NH4BePO4 (Pna2_1, #33) was studied in r2SCAN, where its refractive index for light polarized along the a axis equals 1.584, its n_b equals 1.563 and its refractive index for light polarized along the c axis equals 1.568. ordered Ga0.5Al0.5Te0.5S0.5 (P3m1, #156) was studied in r2SCAN, where its refractive index for light polarized perpendicular to the c axis equals 2.750 and its refractive index for light polarized along the c axis equals 2.311. Within r2SCAN, LiNdTi2O6 (Pmc21) is found to have a refractive index for light polarized along the a axis of 2.285, a n_b of 2.309 and a refractive index for light polarized along the c axis of 2.216. ZnBaB2O5 (C2, #5) was studied in r2SCAN, where its index of refraction (polarization at polar angle 13° from z, azimuth 0° from x) equals 1.620, its index of refraction (polarization at polar angle 77° from z, azimuth 180° from x) equals 1.724 and its n_b equals 1.740.